First-principles data

* Pb(H₂SO₄)(HSO₄)₂ (P-1, triclinic): r²SCAN+rVV10 conventional cell volume (40 atoms) 472.0 Å³, volume per atom 11.80 Å³
* LaYSbBi (R3m, rhombohedral): r2SCAN meta-GGA conventional cell volume (hexagonal axes, 12 atoms) 400.4 Å³
* CoNiAg₁₄ (Cmmm, orthorhombic): DFT (PBEsol) conventional cell volume 508.8 Å³, number of formula units Z 2
* paraelectric SbSI (Pnma): r²SCANh conventional cell volume 381.7 Å³, number of formula units Z 4, volume per atom 31.81 Å³
* In₂Te₃ (P3m1, trigonal): r²SCAN+rVV10 conventional cell volume (5 atoms) 183.3 Å³, volume per atom 36.66 Å³
* Mg₅Co₆Al (Immm, orthorhombic): DFT (PBEsol) conventional cell volume 316.2 Å³, number of formula units Z 2
* BaCa₄O₅ (C2/m, monoclinic): rigid-ion Morse (force field) conventional cell volume 297.4 Å³, number of formula units Z 2, volume per atom 14.87 Å³
* NbMn2P12 (C2/c): DFT (PBE) conventional cell volume (60 atoms) 898.2 Å³
* SrPtSb₂ (Cmmm, orthorhombic): HISS conventional cell volume (8 atoms) 221.5 Å³
* CuAuTe (Cmcm, orthorhombic): DFT (PBEsol) conventional cell volume 260.3 Å³, number of atoms in the cell 12
* Sr₂AuBi (Fm-3m, cubic): r²SCAN+rVV10 conventional cell volume 496.2 Å³, number of atoms in the cell 16
* WMoGe₄ (P4/mmm, tetragonal): r2SCAN meta-GGA conventional cell volume 90.30 Å³, number of formula units Z 1
* GeSb₃ (R-3m, rhombohedral): HSE06 hybrid DFT conventional cell volume (hexagonal axes, Z = 6) 680.5 Å³
* ErNi₄Al₈ (I4/mmm, tetragonal): DFT (PBE) conventional cell volume (Z = 2) 373.4 Å³, volume per atom 14.36 Å³
* Sc4Pd2AgIn (R-3m): DFT (PBEsol) conventional cell volume (hexagonal axes) 455.1 Å³, number of atoms in the cell 24
* Ga₁₀AlSbP₁₂ (P1, triclinic): GFN1-xTB (tight binding) conventional cell volume 545.1 Å³, number of atoms in the cell 24
* α-CaH₂: optB88-vdW conventional cell volume 139.8 Å³, number of atoms in the cell 12, volume per atom 11.65 Å³
* L12 PdFe3 (Pm-3m): DFT (PBE) conventional cell volume 51.74 Å³, number of atoms in the cell 4
* Ti₆Si₃N₂ (C2/m, monoclinic): DFT (PBEsol) conventional cell volume (Z = 2) 296.5 Å³
* Pd₅Ag (P4/mmm, tetragonal): EAM (force field) conventional cell volume (Z = 1) 90.43 Å³
* CsK₂CuSi₄ (Ama2, orthorhombic): DFT (PBEsol) conventional cell volume (32 atoms) 941.4 Å³
* La₂ScInO₆ (C2/m, monoclinic): r²SCAN+rVV10 conventional cell volume (20 atoms) 271.5 Å³, volume per atom 13.58 Å³
* ordered Sr₀.₅Ca₀.₅Ni₂As₂ (C2/m, monoclinic): SevenNet-0 (machine-learned potential) conventional cell volume (20 atoms) 344.8 Å³
* CaPbBr₄ (Pnc2, orthorhombic): rev-vdW-DF2 conventional cell volume 414.5 Å³, number of atoms in the cell 12, volume per atom 34.54 Å³